Q: What does r2SCAN+rVV10 give for F-43m ZnTe(110) on I-42d AgInSe2(110) (remark: not checked against measurements)?
A: The E_v(ZnTe) - E_v(AgInSe2) is 0.31 eV and the E_c(ZnTe) - E_c(AgInSe2) is 1.55 eV.

Q: What does DFT-r2SCAN give for YAlN2 [P3m1] (+3% uniaxial strain along [1-100])?
A: The lattice parameter a is 3.537 Å, the c is 5.415 Å, the ρ_calc is 4.149 g/cm^3, the mean nearest-neighbour distance is 1.976 Å, the d_min(Al–first shell) is 1.848 Å and the d_max from Al to its first coordination shell is 2.132 Å.

Q: What does DFT-r2SCAN give for CuMg2As2O8 [No. 2]?
A: The one-dimensional rms displacement of Cu atoms at 0 K is 0.042 Å, the one-dimensional rms displacement of Mg atoms at 0 K is 0.052 Å, the one-dimensional rms displacement of As atoms at 0 K is 0.035 Å and the one-dimensional rms displacement of O atoms at 0 K is 0.058 Å.

Q: What does DFT-HSE06 give for the C(O)-Mo(In) complex in bixbyite In2O3 (remark: a level of C_O–Mo_In may be missing; at or just beyond a band edge in HSE06)?
A: The E(1+/0) - E_VBM is 2.88 eV and the E_CBM - E(1+/0) is -0.28 eV.